Compound; Method; E_c − E_F at the interface [eV]
Co(0001) on a LiYF4(101) substrate; r2SCAN+rVV10 with HSE06 band edges; 4.39